First-principles data

compound; symmetry; functional; result
Ni₂SbSc; P6₃/mmc; r²SCAN; "V_zz(Sc) -0.90 ×10²¹ V/m²; η of the EFG at Sc 0.00; magnitude of e²qQ/h at the Sc site 4.77 MHz; frequency of the uppermost Sc NQR line 1.02 MHz; V_zz(Ni) -3.24 ×10²¹ V/m²; η of the EFG at Ni 0.00"
Ag₂O₁₂P₄Sr; P4/nbm; r²SCAN; "V_zz(Ag) 9.05 ×10²¹ V/m²; η of the EFG at Ag 0.71; V_zz(Sr) 0.88 ×10²¹ V/m²; η of the EFG at Sr 0.00; magnitude of e²qQ/h at the Sr site 6.49 MHz; frequency of the uppermost Sr NQR line 1.08 MHz"
PbGaTaO5; C2/c; r²SCAN; "V_zz(Pb) 22.4 ×10²¹ V/m²; η of the EFG at Pb 0.32; V_zz(Ga) -1.54 ×10²¹ V/m²; η of the EFG at Ga 0.70; magnitude of e²qQ/h at the Ga site 6.38 MHz; frequency of the uppermost Ga NQR line 3.44 MHz"
S₈SnZr₄; R-3m; r²SCAN; "V_zz(Sn) -2.40 ×10²¹ V/m²; η of the EFG at Sn 0.00"
P2-CoNaO₂; -; r2SCAN+U; "V_zz(Na) -1.82 ×10²¹ V/m²; η of the EFG at Na 0.00; magnitude of e²qQ/h at the Na site 4.58 MHz; frequency of the uppermost Na NQR line 2.29 MHz; V_zz(Co) -0.67 ×10²¹ V/m²; η of the EFG at Co 0.00"
NaCHN₄·H₂O; Pmma; r2SCAN+rVV10; "V_zz(Na) -0.94 ×10²¹ V/m²; η of the EFG at Na 0.17; magnitude of e²qQ/h at the Na site 2.37 MHz; frequency of the uppermost Na NQR line 1.19 MHz; V_zz(C) -1.97 ×10²¹ V/m²; η of the EFG at C 0.93"
AgPd₉Ti₂; P4/mmm; r²SCAN; "V_zz(Ti) -0.10 ×10²¹ V/m²; η of the EFG at Ti 0.00; magnitude of e²qQ/h at the Ti site 0.595 MHz; frequency of the uppermost Ti NQR line 0.128 MHz; V_zz(Ag) 2.48 ×10²¹ V/m²; η of the EFG at Ag 0.00"
Bi₂CaO₄; R-3m; r2SCAN+rVV10; "V_zz(Ca) 3.34 ×10²¹ V/m²; η of the EFG at Ca 0.00; magnitude of e²qQ/h at the Ca site 3.30 MHz; frequency of the uppermost Ca NQR line 0.706 MHz; V_zz(Bi) -92.9 ×10²¹ V/m²; η of the EFG at Bi 0.00"
Ni6Pt5Cu; Immm; r²SCAN; "V_zz(Cu) 1.52 ×10²¹ V/m²; η of the EFG at Cu 0.68; magnitude of e²qQ/h at the Cu site 8.09 MHz; frequency of the uppermost Cu NQR line 4.35 MHz"
O₅TeTlV; Pna2₁; r²SCAN; "V_zz(Tl) -8.46 ×10²¹ V/m²; η of the EFG at Tl 0.87; V_zz(V) -4.74 ×10²¹ V/m²; η of the EFG at V 0.24; magnitude of e²qQ/h at the V site 5.96 MHz; frequency of the uppermost V NQR line 1.27 MHz"
Mn₂Si₂Th; I4/mmm; r²SCAN; "V_zz(Th) -0.37 ×10²¹ V/m²; η of the EFG at Th 0.00; magnitude of e²qQ/h at the Th site 27.5 MHz; frequency of the uppermost Th NQR line 8.25 MHz; V_zz(Mn) -1.98 ×10²¹ V/m²; η of the EFG at Mn 0.00"
S₆SrTe₃; Cmc2₁; r2SCAN+rVV10; "V_zz(Sr) -3.50 ×10²¹ V/m²; η of the EFG at Sr 0.98; magnitude of e²qQ/h at the Sr site 25.8 MHz; frequency of the uppermost Sr NQR line 3.95 MHz"
MoPt₄Ti₅; P4/mmm; r²SCAN; "V_zz(Mo) 4.46 ×10²¹ V/m²; η of the EFG at Mo 0.04; magnitude of e²qQ/h at the Mo site 2.37 MHz; frequency of the uppermost Mo NQR line 0.712 MHz"
In₄Mg₃Sc; I4/mmm; r²SCAN; "V_zz(Sc) 0.14 ×10²¹ V/m²; η of the EFG at Sc 0.00; magnitude of e²qQ/h at the Sc site 0.735 MHz; frequency of the uppermost Sc NQR line 0.157 MHz; V_zz(In) 6.33 ×10²¹ V/m²; η of the EFG at In 0.97"
PdRhSr₂Zn; Imm2; r²SCAN; "V_zz(Pd) -13.8 ×10²¹ V/m²; η of the EFG at Pd 0.72; magnitude of e²qQ/h at the Pd site 220 MHz; frequency of the uppermost Pd NQR line 60.9 MHz; V_zz(Zn) 7.57 ×10²¹ V/m²; η of the EFG at Zn 0.85"
MgPd₄; I4/m; r²SCAN; "V_zz(Mg) 0.04 ×10²¹ V/m²; η of the EFG at Mg 0.00; magnitude of e²qQ/h at the Mg site 0.201 MHz; frequency of the uppermost Mg NQR line 0.060 MHz; V_zz(Pd) 1.81 ×10²¹ V/m²; η of the EFG at Pd 0.33"
Ge₄La₂Pt₃Ti; P-4m2; r²SCAN; "V_zz(La) 4.16 ×10²¹ V/m²; η of the EFG at La 0.45; magnitude of e²qQ/h at the La site 20.7 MHz; frequency of the uppermost La NQR line 4.35 MHz; V_zz(Ti) -0.16 ×10²¹ V/m²; η of the EFG at Ti 0.00"
P₄Rb₆V; P6₃mc; r2SCAN+rVV10; V_zz(V) 0.03 ×10²¹ V/m²
Mg₃O₈V₂; Cmce; r²SCAN; "V_zz(V) -0.83 ×10²¹ V/m²; η of the EFG at V 0.95; magnitude of e²qQ/h at the V site 1.04 MHz; frequency of the uppermost V NQR line 0.202 MHz"
NiAs-type FeSb; -; r²SCAN; "V_zz(Fe) -3.15 ×10²¹ V/m²; η of the EFG at Fe 0.17; V_zz(Sb) 10.3 ×10²¹ V/m²; η of the EFG at Sb 0.54; magnitude of e²qQ/h at the Sb site 135 MHz; frequency of the uppermost Sb NQR line 38.5 MHz"
Cs₂F₁₂KSc₃; R-3m; r²SCAN; "V_zz(Cs) -2.36 ×10²¹ V/m²; η of the EFG at Cs 0.00; magnitude of e²qQ/h at the Cs site 0.196 MHz; frequency of the uppermost Cs NQR line 0.042 MHz; V_zz(K) 2.80 ×10²¹ V/m²; η of the EFG at K 0.00"
Cl₄CsKMn; P2₁/m; r2SCAN+U+rVV10; "V_zz(Cs) -3.47 ×10²¹ V/m²; η of the EFG at Cs 0.98; magnitude of e²qQ/h at the Cs site 0.288 MHz; frequency of the uppermost Cs NQR line 0.055 MHz; V_zz(K) -1.38 ×10²¹ V/m²; η of the EFG at K 0.72"
AlPS₄; I222; r2SCAN+rVV10; "V_zz(Al) -1.20 ×10²¹ V/m²; η of the EFG at Al 0.15; magnitude of e²qQ/h at the Al site 4.24 MHz; frequency of the uppermost Al NQR line 1.27 MHz; V_zz(P) 0.30 ×10²¹ V/m²; η of the EFG at P 0.66"
PdAuAl2; P4/mmm; r²SCAN; "V_zz(Pd) 1.13 ×10²¹ V/m²; η of the EFG at Pd 0.00; magnitude of e²qQ/h at the Pd site 18.0 MHz; frequency of the uppermost Pd NQR line 5.40 MHz; V_zz(Al) 0.05 ×10²¹ V/m²; η of the EFG at Al 0.00"